Computed values

According to r2SCAN, Cs2RbHgH4F (I4/mcm) has an ε∞ (r2SCAN) of 3.09.